Calculated properties

* zinc-blende magnesium telluride (MgTe): r²SCAN mode-averaged Grüneisen parameter at room temperature 0.558, Cp (300 K) 47.02 J/(mol K), standard entropy at 298.15 K 75.24 J/(mol K); vs experimental value: MgTe (hexagonal, P63mc): standard entropy = 74.5 J/(mol K) (298 K)
* Cd4Te3Se in P-43m, no. 215: PBEsol mode-averaged Grüneisen parameter at room temperature 0.514, Cp (300 K) 194.72 J/(mol K), standard entropy at 298.15 K 371.60 J/(mol K)